N7Sc4Y3 (No. 160), C-for-N substitution (CN) (site 4 of 7), 4.76% C / r²SCAN (remark: doubtful) / total spin moment ms of the cell 0.280 μ_B / maximum atom-resolved spin moment 0.075 μ_B
Mg2Zn4S3Te3 (P3m1), Sb substituting for S (site 2 of 3), 1 in 9 / PBEsol (remark: doubtful: the moment doesn't fit the electron count, so bands are partly filled on this k-mesh) / total spin moment ms of the cell 0.504 μ_B / maximum atom-resolved spin moment 0.077 μ_B
B1 lithium fluoride, Cd-for-Li substitution (CdLi), 1 in 16 / revPBE+D3(BJ) / total spin moment ms of the cell 0.998 μ_B / maximum atom-resolved spin moment 0.419 μ_B
ordered CdS0.75Te0.25 (No. 156), As-for-S substitution (AsS) (site 2 of 3), 1 in 12 / PBEsol (remark: doubtful: the moment doesn't fit the electron count, so bands are partly filled on this k-mesh) / total spin moment ms of the cell 0.557 μ_B / maximum atom-resolved spin moment 0.060 μ_B
ordered Ge1.5Si1.5N4 (No. 174), Sb-for-Si substitution (SbSi), 1 in 6 / SCAN (remark: doubtful: the moment doesn't fit the electron count, so bands are partly filled on this k-mesh) / total spin moment ms of the cell 0.500 μ_B / maximum atom-resolved spin moment 0.103 μ_B
AlIn2P2Sb (No. 156), neutral In vacancy (VIn) (site 1 of 4), 36-atom cell / r²SCAN (remark: doubtful: the moment doesn't fit the electron count, so bands are partly filled on this k-mesh) / total spin moment ms of the cell 0.624 μ_B / maximum atom-resolved spin moment 0.106 μ_B
Al2Ga3InN6 (No. 156), neutral Ga vacancy (VGa) (site 1 of 3), 36-atom cell / PW91 (remark: doubtful: the moment doesn't fit the electron count, so bands are partly filled on this k-mesh) / total spin moment ms of the cell 2.75 μ_B / maximum atom-resolved spin moment 0.281 μ_B
rhombohedral KNbO3 (R3m), Ru substituting for Nb, 1 in 7 / PW91 / total spin moment ms of the cell 3 μ_B / maximum atom-resolved spin moment 1.752 μ_B